First-principles data

crystal  space group  case  method  net magnetic moment [μB per atom]
trigonal PbCdUO₆  P312  -  DFT-r2SCAN  0.00
trigonal Co₂Ga₂Se₅  P3̄m1  at 4.5 GPa  HSE06+SOC  0.22